amorphous Zr41Ca27Hf23Cu9 | r²SCAN (remark: a learned potential made the glass; the alloy has partly unmixed; this method failed its lab check) | κ<sub>total</sub> at 300 K: 3.98 W/mK | charge-carrier thermal conductivity at 300 K: 3.60 W/mK | κ<sub>L</sub>(300 K): 0.38 W/mK
amorphous W<sub>0.75</sub>Hf<sub>0.11</sub>Ni<sub>0.08</sub>Si<sub>0.06</sub> alloy | r²SCAN (remark: a learned potential made the glass; some cells are partly ordered; this method failed its lab check) | κ<sub>total</sub> at 300 K: 5.26 W/mK | charge-carrier thermal conductivity at 300 K: 4.71 W/mK | κ<sub>L</sub>(300 K): 0.54 W/mK
amorphous W<sub>0.62</sub>Zn<sub>0.38</sub> alloy | r²SCAN (remark: a learned potential made the glass; some cells are partly ordered; this method failed its lab check) | κ<sub>total</sub> at 300 K: 4.48 W/mK | charge-carrier thermal conductivity at 300 K: 3.94 W/mK | κ<sub>L</sub>(300 K): 0.54 W/mK